Computed values

We ran r2SCAN on Mg2Fr3F7 (space group I4/mmm) and found that its field gradient Vzz (Mg) is -1.12 ×10²¹ V/m², its field gradient's asymmetry (Mg) is 0.00, its quadrupole coupling size (Mg) is 5.37 MHz and its highest NQR line (Mg) is 1.61 MHz.
We ran r2SCAN+rVV10 on Rb2CdBr4 (space group P21/m) and found that its field gradient Vzz (Cd) is 2.17 ×10²¹ V/m² and its field gradient's asymmetry (Cd) is 0.62.
When SnFeMgF6 (space group C2) is calculated with r2SCAN+U, the field gradient Vzz (Mg) is 0.72 ×10²¹ V/m², the field gradient's asymmetry (Mg) is 0.38, the quadrupole coupling size (Mg) is 3.46 MHz, the highest NQR line (Mg) is 1.01 MHz, the field gradient Vzz (Fe) is 15.7 ×10²¹ V/m² and the field gradient's asymmetry (Fe) is 0.10.
When FeCo3Pt (space group P21/m) is calculated with r2SCAN, the field gradient Vzz (Fe) is 1.38 ×10²¹ V/m² and the field gradient's asymmetry (Fe) is 0.28.
When InSrTlF6 (space group Imma) is calculated with r2SCAN, the field gradient Vzz (Tl) is 4.78 ×10²¹ V/m², the field gradient's asymmetry (Tl) is 0.10, the field gradient Vzz (Sr) is -7.33 ×10²¹ V/m², the field gradient's asymmetry (Sr) is 0.99, the quadrupole coupling size (Sr) is 54.1 MHz and the highest NQR line (Sr) is 8.26 MHz.
We ran r2SCAN on GaRh6Cr5 (space group Immm) and found that its field gradient Vzz (Ga) is 1.32 ×10²¹ V/m², its field gradient's asymmetry (Ga) is 0.69, its quadrupole coupling size (Ga) is 5.46 MHz and its highest NQR line (Ga) is 2.94 MHz.
When NaMn2Mo2O10H3 (space group C2/m) is calculated with r2SCAN+U, the field gradient Vzz (Na) is 0.87 ×10²¹ V/m², the field gradient's asymmetry (Na) is 0.32, the quadrupole coupling size (Na) is 2.18 MHz, the highest NQR line (Na) is 1.11 MHz, the field gradient Vzz (Mn) is -2.68 ×10²¹ V/m² and the field gradient's asymmetry (Mn) is 0.62.
We ran r2SCAN+rVV10 on SnSb7 (space group Pm) and found that its field gradient Vzz (Sn) is 5.06 ×10²¹ V/m² and its field gradient's asymmetry (Sn) is 0.08.
We ran r2SCAN+U+rVV10 on Mn2CuTlCl6 (space group C2/c) and found that its field gradient Vzz (Tl) is -7.36 ×10²¹ V/m², its field gradient's asymmetry (Tl) is 0.84, its field gradient Vzz (Cu) is 2.00 ×10²¹ V/m², its field gradient's asymmetry (Cu) is 0.68, its quadrupole coupling size (Cu) is 10.6 MHz and its highest NQR line (Cu) is 5.71 MHz.
When C6H12CaO14P2 (space group P-1) is calculated with r2SCAN+rVV10, the field gradient Vzz (Ca) is 3.30 ×10²¹ V/m², the field gradient's asymmetry (Ca) is 0.64, the quadrupole coupling size (Ca) is 3.25 MHz, the highest NQR line (Ca) is 0.667 MHz, the field gradient Vzz (P) is -5.91 ×10²¹ V/m² and the field gradient's asymmetry (P) is 0.85.
We ran r2SCAN+rVV10 on C4H8Cl2O (space group C2/c) and found that its field gradient Vzz (O) is -17.9 ×10²¹ V/m², its field gradient's asymmetry (O) is 0.26, its quadrupole coupling size (O) is 11.1 MHz and its highest NQR line (O) is 3.28 MHz.
We ran r2SCAN+U on Sr2FeB2O6 (space group C2/m) and found that its field gradient Vzz (B) is 2.67 ×10²¹ V/m², its field gradient's asymmetry (B) is 0.09, its quadrupole coupling size (B) is 2.62 MHz and its highest NQR line (B) is 1.31 MHz.
We ran r2SCAN+rVV10 on Cs3RbH4 (space group I4/mmm) and found that its field gradient Vzz (Rb) is -2.13 ×10²¹ V/m², its field gradient's asymmetry (Rb) is 0.00, its quadrupole coupling size (Rb) is 6.88 MHz and its highest NQR line (Rb) is 3.44 MHz.
When In4AuCu2 (space group R-3m) is calculated with r2SCAN, the field gradient Vzz (Cu) is -2.58 ×10²¹ V/m², the field gradient's asymmetry (Cu) is 0.00, the quadrupole coupling size (Cu) is 13.7 MHz and the highest NQR line (Cu) is 6.87 MHz.
When BaSeF6 (space group R-3m) is calculated with r2SCAN, the field gradient Vzz (Ba) is 3.61 ×10²¹ V/m², the field gradient's asymmetry (Ba) is 0.00, the quadrupole coupling size (Ba) is 20.6 MHz, the highest NQR line (Ba) is 10.3 MHz, the field gradient Vzz (Se) is -0.077 ×10²¹ V/m² and the field gradient's asymmetry (Se) is 0.00.
When Cr3AlZn2Se8 (space group R-3m) is calculated with r2SCAN, the field gradient Vzz (Zn) is 0.34 ×10²¹ V/m², the field gradient's asymmetry (Zn) is 0.00, the quadrupole coupling size (Zn) is 1.01 MHz, the highest NQR line (Zn) is 0.302 MHz, the field gradient Vzz (Al) is -0.199 ×10²¹ V/m² and the field gradient's asymmetry (Al) is 0.00.